BaGa2Ge2O8 (P21/c) was studied in r2SCAN shifted to the HSE06 gap, where its refractive index at long wavelengths equals 1.66, its electronic permittivity equals 2.77, its refractive index at 589 nm equals 1.68, its birefringence at long wavelengths equals 0.011, its birefringence at 589 nm equals 0.012 and its Abbe number equals 50.
Within r2SCAN shifted to the HSE06 gap, NiInCr4S8 (F-43m) is found to have a refractive index at long wavelengths of 3.08, an electronic permittivity of 9.50, a refractive index at 589 nm of 3.23, an onset of direct absorption at 1 per μm of 1.67 eV, a calculated onset above band gap of 0.13 eV and an onset of direct absorption at 10 per μm of 1.92 eV.
AgVAsO6 (C2/c) was studied in r2SCAN shifted to the HSE06 gap, where its refractive index at long wavelengths equals 2.77, its electronic permittivity equals 7.67, its refractive index at 589 nm equals 5.19, its birefringence at long wavelengths equals 0.440, its birefringence at 589 nm equals 3.967 and its onset of direct absorption at 1 per μm equals 1.89 eV.
Within r2SCAN+U shifted to the HSE06 gap, MgV3O8 (C2/c) is found to have a refractive index at long wavelengths of 2.10, an electronic permittivity of 4.42, a refractive index at 589 nm of 2.19, a birefringence at long wavelengths of 0.045, a birefringence at 589 nm of 0.052 and a Abbe number of 16.
BaSbO2At (Cmcm) was studied in r2SCAN shifted to the HSE06 gap + spin-orbit coupling, where its refractive index at long wavelengths equals 2.19, its electronic permittivity equals 4.78, its refractive index at 589 nm equals 2.29, its birefringence at long wavelengths equals 0.077, its birefringence at 589 nm equals 0.075 and its Abbe number equals 15.
Ag2BiAlSe4 (Pmn21) was studied in r2SCAN+rVV10 shifted to the HSE06 gap, where its refractive index at long wavelengths equals 2.83, its electronic permittivity equals 8.01, its refractive index at 589 nm equals 3.49, its birefringence at long wavelengths equals 0.450, its birefringence at 589 nm equals 0.937 and its onset of direct absorption at 1 per μm equals 1.99 eV.
AgCrSnSe4 (Imma) was studied in r2SCAN shifted to the HSE06 gap, where its refractive index at long wavelengths equals 3.31, its electronic permittivity equals 11.0, its refractive index at 589 nm equals 3.78, its birefringence at long wavelengths equals 0.161, its birefringence at 589 nm equals 0.127 and its onset of direct absorption at 1 per μm equals 0.71 eV.
Within r2SCAN shifted to the HSE06 gap, KSi2O3N (P6322) is found to have a refractive index at long wavelengths of 1.62, an electronic permittivity of 2.61, a refractive index at 589 nm of 1.63, a birefringence at long wavelengths of 0.054, a birefringence at 589 nm of 0.059 and a Abbe number of 63.
Gd2PoS2 (P-3m1) was studied in r2SCAN+rVV10 shifted to the HSE06 gap, where its refractive index at long wavelengths equals 2.74, its electronic permittivity equals 7.53, its refractive index at 589 nm equals 3.03, its birefringence at long wavelengths equals 0.006, its birefringence at 589 nm equals 0.028 and its onset of direct absorption at 1 per μm equals 2.62 eV.
LiWMoO3(PO4)2 (Cm) was studied in r2SCAN+U shifted to the HSE06 gap, where its refractive index at long wavelengths equals 2.00, its electronic permittivity equals 4.02, its refractive index at 589 nm equals 2.12, its birefringence at long wavelengths equals 0.184, its birefringence at 589 nm equals 0.290 and its onset of direct absorption at 1 per μm equals 2.70 eV.
Within r2SCAN+rVV10 shifted to the HSE06 gap, potassium struvite (KMgPO4·6H2O) is found to have a refractive index at long wavelengths of 1.49, an electronic permittivity of 2.21, a refractive index at 589 nm of 1.49, a birefringence at long wavelengths of 0.004, a birefringence at 589 nm of 0.004 and a Abbe number of 84.
Within r2SCAN shifted to the HSE06 gap, CuNb3O8 (P21/c) is found to have a refractive index at long wavelengths of 2.68, an electronic permittivity of 7.20, a refractive index at 589 nm of 3.11, a birefringence at long wavelengths of 0.236, a birefringence at 589 nm of 0.298 and an onset of direct absorption at 1 per μm of 1.86 eV.
KPF6 (Fm-3m) was studied in r2SCAN shifted to the HSE06 gap, where its refractive index at long wavelengths equals 1.27, its electronic permittivity equals 1.61, its refractive index at 589 nm equals 1.27, its Abbe number equals 140, its onset of direct absorption at 1 per μm equals 10.60 eV and its calculated onset above band gap equals 1.08 eV.
Rb3UNp2Se6 (C2/m) was studied in r2SCAN+rVV10 shifted to the HSE06 gap, where its refractive index at long wavelengths equals 2.63, its electronic permittivity equals 6.93, its refractive index at 589 nm equals 2.34, its birefringence at long wavelengths equals 0.729, its birefringence at 589 nm equals 0.289 and its onset of direct absorption at 1 per μm equals 1.06 eV.
CaSnTe2 (P4/mmm) was studied in r2SCAN+rVV10 shifted to the HSE06 gap, where its refractive index at long wavelengths equals 4.59, its electronic permittivity equals 21.0, its refractive index at 589 nm equals 3.34, its birefringence at long wavelengths equals 0.343, its birefringence at 589 nm equals 0.755 and its onset of direct absorption at 1 per μm equals 0.63 eV.
Within r2SCAN shifted to the HSE06 gap, K2Li4AsP (Pmm2) is found to have a refractive index at long wavelengths of 2.35, an electronic permittivity of 5.50, a refractive index at 589 nm of 2.71, a birefringence at long wavelengths of 0.091, a birefringence at 589 nm of 0.295 and an onset of direct absorption at 1 per μm of 2.07 eV.
Within r2SCAN+U shifted to the HSE06 gap, 2H-AgFeO2 (P63/mmc) is found to have a refractive index at long wavelengths of 2.47, an electronic permittivity of 6.08, a refractive index at 589 nm of 2.66, a birefringence at long wavelengths of 0.104, a birefringence at 589 nm of 0.147 and an onset of direct absorption at 1 per μm of 2.82 eV.
Li5RhO4 (P2/m) was studied in r2SCAN shifted to the HSE06 gap, where its refractive index at long wavelengths equals 2.00, its electronic permittivity equals 4.02, its refractive index at 589 nm equals 2.07, its birefringence at long wavelengths equals 0.101, its birefringence at 589 nm equals 0.115 and its Abbe number equals 21.
Within r2SCAN shifted to the HSE06 gap, Ba3Y2WO9 (P-3m1) is found to have a refractive index at long wavelengths of 2.04, an electronic permittivity of 4.15, a refractive index at 589 nm of 2.09, a birefringence at long wavelengths of 0.003, a birefringence at 589 nm of 0.004 and a Abbe number of 28.
Within r2SCAN shifted to the HSE06 gap, Rb2CeAc2O6 (C2/m) is found to have a refractive index at long wavelengths of 1.79, an electronic permittivity of 3.21, a refractive index at 589 nm of 1.82, a birefringence at long wavelengths of 0.121, a birefringence at 589 nm of 0.134 and a Abbe number of 32.
Within r2SCAN shifted to the HSE06 gap, FeB2 (Pnma) is found to have a refractive index at long wavelengths of 4.87, an electronic permittivity of 23.7, a refractive index at 589 nm of 6.92, a birefringence at long wavelengths of 0.391, a birefringence at 589 nm of 2.890 and an onset of direct absorption at 1 per μm of 1.40 eV.
Ba2VN3 (Cmce) was studied in r2SCAN shifted to the HSE06 gap, where its refractive index at long wavelengths equals 2.53, its electronic permittivity equals 6.42, its refractive index at 589 nm equals 2.78, its birefringence at long wavelengths equals 0.084, its birefringence at 589 nm equals 0.051 and its onset of direct absorption at 1 per μm equals 2.62 eV.
LiTlPaSe3 (P21/m) was studied in r2SCAN+rVV10 shifted to the HSE06 gap, where its refractive index at long wavelengths equals 2.40, its electronic permittivity equals 5.74, its refractive index at 589 nm equals 2.54, its birefringence at long wavelengths equals 0.119, its birefringence at 589 nm equals 0.163 and its onset of direct absorption at 1 per μm equals 2.37 eV.
Within r2SCAN+U shifted to the HSE06 gap, Co3FeO8 (Cc) is found to have a refractive index at long wavelengths of 3.48, an electronic permittivity of 12.1, a refractive index at 589 nm of 3.11, a birefringence at long wavelengths of 0.627, a birefringence at 589 nm of 0.628 and an onset of direct absorption at 1 per μm of 1.04 eV.
Within r2SCAN+rVV10 shifted to the HSE06 gap, K2Hg3Ge2Se8 (Aea2) is found to have a refractive index at long wavelengths of 2.52, an electronic permittivity of 6.35, a refractive index at 589 nm of 2.77, a birefringence at long wavelengths of 0.305, a birefringence at 589 nm of 0.368 and an onset of direct absorption at 1 per μm of 2.48 eV.
Within r2SCAN+U shifted to the HSE06 gap, MnTi2O5 (C2/c) is found to have a refractive index at long wavelengths of 2.32, an electronic permittivity of 5.36, a refractive index at 589 nm of 2.47, a birefringence at long wavelengths of 0.097, a birefringence at 589 nm of 0.131 and an onset of direct absorption at 1 per μm of 2.76 eV.
CaAgP3O9 (P-1) was studied in r2SCAN shifted to the HSE06 gap, where its refractive index at long wavelengths equals 1.64, its electronic permittivity equals 2.70, its refractive index at 589 nm equals 1.66, its birefringence at long wavelengths equals 0.025, its birefringence at 589 nm equals 0.026 and its Abbe number equals 72.
Within r2SCAN+rVV10 shifted to the HSE06 gap, Cs3KTl2H6 (P-3m1) is found to have a refractive index at long wavelengths of 2.06, an electronic permittivity of 4.25, a refractive index at 589 nm of 2.25, a birefringence at long wavelengths of 0.008, a birefringence at 589 nm of 0.056 and an onset of direct absorption at 1 per μm of 2.58 eV.
NH4PdCl3 (P-4m2) was studied in r2SCAN shifted to the HSE06 gap, where its refractive index at long wavelengths equals 3.05, its electronic permittivity equals 9.33, its refractive index at 589 nm equals 8.86, its birefringence at long wavelengths equals 0.047, its birefringence at 589 nm equals 0.656 and its onset of direct absorption at 1 per μm equals 2.05 eV.
Within r2SCAN+rVV10 shifted to the HSE06 gap, AgNbS3 (P-1) is found to have a refractive index at long wavelengths of 3.88, an electronic permittivity of 15.1, a refractive index at 589 nm of 3.39, a birefringence at long wavelengths of 1.014, a birefringence at 589 nm of 0.532 and an onset of direct absorption at 1 per μm of 0.73 eV.
Within r2SCAN shifted to the HSE06 gap, Eu2GeMoO8 (I-4) is found to have a refractive index at long wavelengths of 2.09, an electronic permittivity of 4.38, a refractive index at 589 nm of 2.18, a birefringence at long wavelengths of 0.040, a birefringence at 589 nm of 0.036 and a Abbe number of 13.
Within r2SCAN+rVV10 shifted to the HSE06 gap, Rb2CaH2Cl2 (I4/mmm) is found to have a refractive index at long wavelengths of 1.63, an electronic permittivity of 2.66, a refractive index at 589 nm of 1.66, a birefringence at long wavelengths of 0.013, a birefringence at 589 nm of 0.014 and a Abbe number of 36.